Simulation summary

DFT-HSE06 gives L12 CrPt3 [Pm-3m] a density of states within about 0.4 eV of the Fermi level of 0.827 states/eV per atom, a spin polarisation near the Fermi level of 48.54 % and a largest spin moment on one atom of 3.471 μB. When it is measured, the ordered moment is 2.22 μB (for Cr, 300 K, ordered alloy). BLYP gives intermetallic Co$_{5}$Ti [Amm2, No. 38] a density of states within about 0.4 eV of the Fermi level of 1.236 states/eV per atom, a spin polarisation near the Fermi level of -37.94 % and a largest spin moment on one atom of 1.153 μB. rVV10 gives the point defect Au$_{\mathrm{Pt}}$ in Cu3Au-type PtCu$_{3}$ (1 in 8) a density of states within about 0.4 eV of the Fermi level of 0.414 states/eV per atom. DFT-PBEsol gives Sn3Si4C5 [P3m1] (on the lattice of Ge3Si4C5) a density of states within about 0.4 eV of the Fermi level of 0.252 states/eV per atom. DFT-r2SCAN gives intermetallic Y$_{4}$RuNi$_{3}$ [I4/mmm, No. 139] (I4/mmm order with 50% unlike pairs) a density of states within about 0.4 eV of the Fermi level of 0.593 states/eV per atom and an energy relative to the P4/mmm order of 8.109 meV/atom. MS0 predicts that niobium phosphide [Pnma, No. 62] has a density of states within about 0.4 eV of the Fermi level of 0.469 states/eV per atom. rev-vdW-DF2 predicts that the point defect Cl$_{\mathrm{P}}$ (next to 3 Ta and 3 W) in TaW$_{2}$MoP$_{4}$ (tantalum tungsten molybdenum phosphide) [P$\bar{6}$m2, No. 187] (1 in 16) has a density of states within about 0.4 eV of the Fermi level of 0.466 states/eV per atom. DFT-HSE06 gives Nb2Pd [C2/m] a density of states within about 0.4 eV of the Fermi level of 0.601 states/eV per atom. WC gives Ga$_{4}$NP$_{2}$Sb [Pmm2, No. 25] a density of states within about 0.4 eV of the Fermi level of 0.151 states/eV per atom. r2SCAN+rVV10 gives Nb2SSeTe2 [P3m1] (remark: doubtful: the cell's symmetry or starting geometry may have kept it from a lower structure) a density of states within about 0.4 eV of the Fermi level of 0.678 states/eV per atom. r2SCAN+SOC predicts that Hf$_{4}$ZrS$_{9}$Te [P3m1, No. 156] (+1.5% uniaxial strain along [11-20]) has a density of states within about 0.4 eV of the Fermi level of 0.178 states/eV per atom. DFT-HSE06 predicts that Ta$_{2}$RuAlN$_{2}$ (tantalum ruthenium aluminum nitride) [P4/nmm, No. 129] has a density of states within about 0.4 eV of the Fermi level of 0.270 states/eV per atom. r2SCAN+rVV10 gives the point defect Ir$_{\mathrm{Ti}}^{×}$ in intermetallic Ti$_{2}$CrIr [P4/mmm, No. 123] (32-atom cell) (remark: doubtful: the cells may be in different spin or electronic states, so their differences needn't come from the stated change) a density of states within about 0.4 eV of the Fermi level of 0.622 states/eV per atom and a net spin moment of the cell of 6.332 μB. DFT-PBEsol gives the point defect Se$_{\mathrm{N}}$ in gamma′-tetracobalt nitride (1 in 8) a density of states within about 0.4 eV of the Fermi level of 1.178 states/eV per atom, a spin polarisation near the Fermi level of -67.51 %, a net spin moment of the cell of 46.16 μB and a largest spin moment on one atom of 1.944 μB. HISS gives Sc$_{3}$SiSe$_{2}$ [Immm, No. 71] a density of states within about 0.4 eV of the Fermi level of 0.266 states/eV per atom. SCAN gives the point defect Se$_{\mathrm{P}}$ (next to 6 Hf and 3 Os) in HfOsP (hafnium osmium phosphide) [P31m, No. 157] (1 in 9) a density of states within about 0.4 eV of the Fermi level of 0.409 states/eV per atom.